{"formula": "VMn3Ga2C2", "sg": "P3m1, no. 156", "xc": "DFT (LDA)", "remark": "other calculations of this phase find no net moment", "magnetic moment [μB/formula unit]": 5.28}
{"formula": "TlAg2MnBr6", "sg": "R3", "xc": "r2SCAN+U+rVV10", "magnetic moment [μB/formula unit]": 0.00}
{"formula": "NaPbNdIrO6", "sg": "P2_1, no. 4", "xc": "DFT (r2SCAN)", "remark": "4f moments left out", "magnetic moment [μB/formula unit]": 0.00}
{"formula": "Ru2Ni2GeSi", "sg": "P4mm, no. 99", "xc": "LAK", "remark": "another spin order may be lower", "magnetic moment [μB/formula unit]": 3.51}
{"formula": "MoIr2CuAl4", "sg": "P4mm, no. 99", "xc": "HISS", "remark": "another spin order may be lower", "magnetic moment [μB/formula unit]": 1.68}
{"formula": "MnFe2", "sg": "I4/mmm", "xc": "DFT (r2SCAN)", "magnetic moment [μB/formula unit]": 0.00}
{"formula": "ZrCu4Ag", "sg": "F-43m", "xc": "DFT (r2SCAN)", "magnetic moment [μB/formula unit]": 0.00}
{"formula": "Na2BaCe2As4", "sg": "R-3m, no. 166", "xc": "r2SCAN+rVV10", "magnetic moment [μB/formula unit]": 0.00}